Computed values

Compound, Symmetry, Method, Remark, Result
BaCuSn3, Cmmm, DFT (r2SCAN), -, total spin moment per formula unit 0.00 μB
Ru2Co, P-3m1, DFT (r2SCAN), other calculations of this phase find no net moment, net magnetic moment 1.69 μB per formula unit
RhPt6Cu, P4/mmm, DFT (r2SCAN), -, total magnetic moment per formula unit 2.44 μB
niobium(II) sulfide, P-6m2, DFT (r2SCAN), -, total magnetic moment per formula unit 0.00 μB